orthorhombic ReCoB (space group Pnma) by r2SCAN meta-GGA → states at the Fermi level 0.62 per eV per atom
triclinic Li6Nb2O7 (space group P-1) by HSE06 hybrid DFT → electronic permittivity 4.25, refractive index 2.06, birefringence 0.546, reflectance below the gap 0.120, electronic polarisability 18.3 Å³ per formula unit
CaCoSb2, film, in (101) orientation,, thickness: approx. 8 Å, indexing: ordered cell, substitution: Bi for outermost Sb by TASK (remark: doubtful) → work function 4.0 eV
monoclinic Cs3SnPo3 (space group C2/m) by r2SCAN+rVV10 → shear modulus 6 GPa, Young's modulus 16 GPa
ZnSn2O5 (space group Cmcm) by an optimally tuned hybrid (PBE-based) → tuned share of exact exchange at short range 27.0 %, spread of the Wannier function that it's tuned on 0.90 Å²
orthorhombic CsMn2F6 (space group Imma) by r2SCAN+U → effective density of valence states at 300 K 1.1e+19 per cm³, distance to the next valence band of its spin 0.32 eV
orthorhombic Ta6W5Ga (space group Immm) by r2SCAN meta-GGA → absorption of a small sphere in water (400 to 700 nm) 12 μm²/μm³, absorption of a small sphere in water (700 to 1350 nm) 4.1 μm²/μm³
A-site-ordered perovskite YCu3Mn4O12 by r2SCAN+U → interband ε2 (3 eV) 6.0, interband ε2 (5 eV) 6.3
hexagonal Zr5Ga3(10-10) surface (space group P63/mcm), Ga-terminated, with Zr beneath by r2SCAN meta-GGA → outer atoms move out from slab middle (Ga) -0.01 Å
triclinic Y6PdBr10 (space group P-1), Te-for-Br substitution (TeBr), 2i site at (0.45, 0.82, 0.09), under the growth conditions most favorable for the defect by r2SCAN+rVV10 with HSE06 band edges (remark: further charges may be stable) → formation energy with Fermi level at valence band top (charge -1) 0.53 eV
monoclinic FeU2S5 (space group C2/c), T = 300 K by r2SCAN meta-GGA → cubic forces at classical thermal displacements percent of harmonic 17, four phonon percent of heat carrying phonons scattering 5, tunnelling percent of conductivity 10
B2S3 (space group P3121) by r2SCAN meta-GGA (remark: doubtful) → mean electron effective mass 1.65 m_e
O3-NaScO2, T = 600 K by r2SCAN meta-GGA → cubic forces at classical thermal displacements percent of harmonic 22, four phonon percent of heat carrying phonons scattering 16, tunnelling percent of conductivity 7
Fm-3m Au(111) on P21/m ZrS3(001) by r2SCAN+rVV10 with HSE06 band edges (remark: this method failed a lab check: a barrier's change between two metals on one substrate) → electron barrier 0.129 eV, hole barrier 1.84 eV
monoclinic La2PdScO6 (space group C2/m) by r2SCAN meta-GGA → electrons per atom (filled shells, La 5d) 1.1, band centre from the valence band top (filled shells, La 5d) -3.60 eV, electrons per atom (filled shells, La 4f) 0.2, band centre from the valence band top (filled shells, La 4f) -2.73 eV, electrons per atom (filled shells, Pd 4d) 8.1, band centre from the valence band top (filled shells, Pd 4d) -3.44 eV
triclinic C15H14N3O2Pd (space group P-1) by r2SCAN+rVV10 → energy above hull 258 meV/atom, cohesive energy 5.00 eV/atom, density 1.86 g/cm³
rhombohedral ScAu4Zn2Al (space group R-3m) by r2SCAN meta-GGA → resistivity times mean free path along worst axis 11.1 ×10⁻¹⁶ Ω m²
tetragonal niobium(IV) oxide (space group I41/amd) by r2SCAN meta-GGA → Young's modulus 258 GPa, Poisson ratio 0.29, density 5.85 g/cm³, hydrostatic bulk modulus 184 GPa, universal anisotropy index 3.3; vs experiment: NbO2 (I41/a): density = 5.9 g/cm³ (X-ray); NbO2 (tetragonal, I41/a): Poisson's ratio = 0.318 (298 K, Hill average from single-crystal constants, ultrasonic pulse), bulk modulus = 235.42 GPa (296 K, adiabatic, Hill average from single-crystal constants, ultrasonic pulse)
monoclinic K2EuGeSe5 (space group P21/c) by r2SCAN+rVV10 → other spins edge below the valence band top 1.89 eV, other spins edge above the conduction band bottom 0.02 eV
rhombohedral cesium hexabromouranate(V) (space group R-3m) by r2SCAN+U → largest spin moment within a sphere 1.25 μB
P63/mmc ZrNi3(10-10) on Cmce Bi2TeO6(110) by r2SCAN+rVV10 (remark: this method failed a lab check: work of separation) → work of separation 4.09 J/m²
monoclinic SrTaON2 (space group C2/m) by r2SCAN meta-GGA → volume 16 Å³/atom
SrCoGa6 (space group P4/mmm) by r2SCAN meta-GGA → interband ε2 (0.5 eV) 79, interband ε2 (0.75 eV) 53, interband ε2 (1 eV) 34, interband ε2 (1.25 eV) 24, interband ε2 (1.5 eV) 19, interband ε2 (2 eV) 19
tetragonal Zr2RuPdBi2 (space group I-42d), T = 600 K by r2SCAN meta-GGA → frequency below which heat is carried in 100 nm grains (50%) 56 cm-1, frequency below which heat is carried in 100 nm grains (90%) 98 cm-1